monoclinic Ba3O2Cl in #12 by DFT-r2SCAN → atomic volume 33 Å3/atom
trigonal TlUV2O8 in #164 by r2SCAN+U → net spin moment 0.1 μB/atom
zinc-blende GaP by strained cells' levels (r2SCAN, without spin-orbit coupling) → deformation potential constant for holes 2.4 eV
triclinic Cs3H2I3 in #2 by r2SCAN+rVV10 shifted to the HSE06 gap → direct optical absorption onset E_onset at 1 μm⁻¹ 5.07 eV, computed absorption threshold measured from the band-gap energy 0.18 eV, direct optical absorption onset E_onset at 10 μm⁻¹ 5.52 eV, α_dir(589 nm) 0.00 per μm, photovoltaic efficiency limit of a 0.5 μm film from direct optical transitions 0.0 %
cubic PtP4F12(110) surface in #217 by r2SCAN+rVV10 → surface ionization potential (IP) 7.0 eV
tetragonal RuB(110) surface in #109, d_slab = 6.0 Å by DFT-r2SCAN → avg. NN distance r_NN 1.921 Å, slab thickness between the outermost nuclei 4.848 Å, separation of the closest pair of atoms 1.735 Å
InTiWN2 in Amm2 by DFT-r2SCAN → theoretical density 9.00 g cm⁻³, crystal binding energy relative to isolated atoms 5.84 eV atom⁻¹, Fermi-level density of states 0.33 per eV per atom
tetragonal BaMnAsF in #129 by DFT-r2SCAN → vibrational free energy F_vib at T = 50 K 29 meV atom⁻¹, vibrational free energy F_vib at T = 100 K 25 meV atom⁻¹, vibrational free energy F_vib at T = 200 K 5 meV atom⁻¹, vibrational free energy F_vib at T = 298 K -26 meV atom⁻¹, vibrational free energy F_vib at T = 600 K -164 meV atom⁻¹, vibrational free energy F_vib at T = 1000 K -406 meV atom⁻¹
NH4GaF4 in I4/mcm, holes by HSE06 + SOC → largest ratio of power factor to scattering time at 600 K 21 ×10¹⁰ W/(m K² s), largest ratio of power factor to scattering time at 900 K 23 ×10¹⁰ W/(m K² s)
hexagonal Mo2Pd6Ag in #187 by DFT-r2SCAN → electronic density of states at the Fermi level N(E_F) 0.76 per eV per atom
melt-quenched amorphous Hf₀.₃₉La₀.₃₅Zr₀.₂₆O₀.₈₅₆N₀.₆₄₆ by r2SCAN+rVV10 (remark: a learned potential made the glass) → density (d) 7.323 g cm⁻³, modulus of elasticity in tension 112.618 GPa, mean cation coordination number 5.884, mean bond distance 2.273 Å, E_form -2.796 eV atom⁻¹
trigonal Ge3Te2Se(10-10) surface in #156, terminated by half a layer of GeTe, with GeTe beneath, from the bulk band edges by DFT-HSE06 → conduction band minimum below the vacuum level 4.1 eV
rhombohedral La3Pd2Au in #167 by DFT-r2SCAN → spectral width of the indefinite-permittivity range 0.00 eV, mean imaginary part of the interband dielectric function from 800 to 2500 nm 35
rhombohedral Cd5S2Se3 in #166 by DFT-r2SCAN → atomic volume 22 Å3/atom
monoclinic LaAcFeN3 in #11 by DFT-r2SCAN → distance between the nearest iron and nitrogen atoms 1.86 Å, distance between the nearest lanthanum and nitrogen atoms 2.39 Å, distance between the nearest actinium and nitrogen atoms 2.58 Å
monoclinic In2Se5 in #9, temperature: 300 K by r2SCAN+rVV10 → frequency at 50% cumulative lattice thermal conductivity for 100 nm grains 34 cm-1, frequency at 90% cumulative lattice thermal conductivity for 100 nm grains 77 cm-1
orthorhombic Y3Pt3InSn2 in #38 by DFT-r2SCAN → unscreened Drude plasma energy 3.66 eV, smallest principal value of unscreened ħω_p 2.41 eV, lowest bulk plasmon energy 13.95 eV, total solar absorptance of an opaque surface 49 %, visible light transmittance of a 10 nm film 25 %, spectral width of the indefinite-permittivity range 0.25 eV
hexagonal CrN2 in #187, free carriers (electrons) by HSE06 + SOC → largest ratio of power factor to scattering time at 300 K 7.0 ×10¹⁰ W/(m K² s), largest ratio of power factor to scattering time at 600 K 21 ×10¹⁰ W/(m K² s), largest ratio of power factor to scattering time at 900 K 43 ×10¹⁰ W/(m K² s)
rhombohedral Re6P13 in #148 by DFT-r2SCAN → average Bader volume of Re 14.7 Å³, average Bader volume of P 16.1 Å³
tetragonal SrCuSeF in #129, (001) in-plane biaxial strain of +1.5% by DFT-r2SCAN → electron effective mass m* 0.28 m_0
orthorhombic K3Ni(CO3)(PO4) in #59 by r2SCAN+U → Ni-site V_zz 1.12 ×10²¹ V/m², EFG asymmetry parameter η at the Ni site 0.18, size of the Ni NMR quadrupolar coupling C_Q 4.40 MHz, highest ν_NQR(Ni) 2.21 MHz, C-site V_zz 2.85 ×10²¹ V/m², EFG asymmetry parameter η at the C site 0.17
rhombohedral Ge4TeSe3 in #160 by r2SCAN+rVV10 → κ_lat along the a axis at 300 K from the phonon Boltzmann equation in r2SCAN 2.45 W/(m K), BTE-calculated b-direction phonon thermal conductivity κ_ph at 300 K in r2SCAN 2.45 W/(m K), c-axis lattice thermal conductivity at 300 K from the Boltzmann transport equation with r2SCAN 1.72 W/(m K), thermal-conductivity-weighted median phonon mean free path at 300 K from r2SCAN BTE calculations 8.8 nm, isotopically pure average lattice thermal conductivity at 300 K (r2SCAN, BTE) 2.24 W/(m K), τ_4ph⁻¹/τ_tot⁻¹ for heat-carrying modes (r2SCAN-BTE, T = 300 K) 9.0 %
ZrNi9Sb2 in P4/mmm by DFT-r2SCAN → mean Bader charge on zirconium atoms 1.58 e, mean Bader charge on nickel atoms -0.24 e, mean Bader charge on antimony atoms 0.28 e
orthorhombic TlAuBr3 in #36 by r2SCAN+rVV10 → average Bader volume of Tl 32.9 Å³, average Bader volume of Au 23.7 Å³, average Bader volume of Br 33.3 Å³
orthorhombic CsCuO2 in #63, temperature: 300 K by DFT-r2SCAN → median mean free path of heat-carrying phonons 8.0 nm, median phonon group velocity (heat-carrying modes) 4.2 km/s, median lifetime of heat-carrying phonons 1.7 ps
Mg4Au3Bi in R-3m, Pt substituting for Au (8-fold site), 8.33% Pt by OFR2 → density of states within about 0.4 eV of the Fermi energy 0.285 states/eV per atom
orthorhombic ScInS3(010) surface in #36, S-terminated, with InS beneath, from the bulk band edges by DFT-HSE06 → surface ionization potential (IP) 6.9 eV
Ba4Bi3O11 in Amm2 by DFT-r2SCAN → Ba 5d partial density of states at the Fermi level per eV per Ba atom 0.008, Bi 6s partial density of states at the Fermi level per eV per Bi atom 0.21, Bi 6p partial density of states at the Fermi level per eV per Bi atom 0.045, O 2p partial density of states at the Fermi level per eV per O atom 0.16
HfO2 in Pbcn by DFT-r2SCAN → incompressibility 191 GPa [expt.: HfO2 (PbCl2 type, Pnma): bulk modulus 340 GPa]
monoclinic Li2CeNpS4 in #10 by DFT-r2SCAN → net spin moment 0.0 μB/atom
orthorhombic Sr5Sn2P6 in #55 by HSE06 + SOC → intrinsic charge-carrier density (n_i, 600 K) 2.2e+15 cm^-3, intrinsic charge-carrier density (n_i, 900 K) 1.2e+17 cm^-3
Ca2Pd4Ga3Si in P-4m2 by DFT-r2SCAN → average Bader volume of Ca 13.8 Å³, average Bader volume of Pd 22.5 Å³, average Bader volume of Ga 16.5 Å³, average Bader volume of Si 17.0 Å³